Simulation summary

formula, symmetry, method, perceptual lightness L*, CIELAB red-green coordinate a*, yellowness (b*), CIELAB chroma
ScLa3O, Pm-3m, r2SCAN+rVV10, 87, 0.00, 3, 3
SrRhPdSn2, I-4m2, r²SCAN, 70, 3, 4, 5
La3AgAu2, P4/mmm, r²SCAN, 83, -9, 13, 16
TaScGe, P4/nmm, r²SCAN, 76, 1, 2, 2
Al3AuPd2Hf3, P-62m, r²SCAN, 78, 5, -4, 6
La2Cu3Ge, Fmmm, r²SCAN, 78, 3, 11, 12
Ga4La3Si6, P-3m1, r²SCAN, 75, 2, -2, 3
Mn2GdRaO5, P4/mmm, r2SCAN+U, 39, -2, -7, 7
Ca2RhIr4B4, Fmmm, r²SCAN, 75, -2, 4, 4
LaB6, Pm-3m, r²SCAN, 54, -15, -8, 17
CaAu2Zn3, P6/mmm, r²SCAN, 91, 1, 5, 5
ZnPd6Ba2As, C2/m, r²SCAN, 76, -1, -1, 2
Mg4Pd3Zn, P4/mmm, r²SCAN, 87, 0.00, -1, 1
CuZrY, Cmcm, r²SCAN, 80, 1, 2, 2
GaCa2Si3, Imm2, r²SCAN, 70, 5, 0.00, 5
Bi2AuAs, R-3m, r2SCAN+rVV10, 95, 0.00, 0.00, 0.00